{"formula": "GaAlO3", "sg": "R3c, no. 161", "xc": "PET-OMAD-S+D3(BJ) (machine-learned potential)", "cell volume V (hexagonal axes) [Å³]": 269.4, "number of atoms in the cell": 30}
{"formula": "In4TeSeS2", "sg": "R3m", "xc": "r2SCAN+D3(BJ)", "unit cell volume (hexagonal axes) [Å³]": 707.3, "number of formula units Z": 3, "volume per atom [Å³]": 29.47}
{"formula": "ZnSbSe2I", "sg": "C2/m", "xc": "r2SCAN", "cell volume (Z = 4) [Å³]": 542.0}
{"formula": "TiNi2In", "sg": "Fm-3m", "xc": "r2SCAN", "volume of the unit cell (16 atoms) [Å³]": 223.3}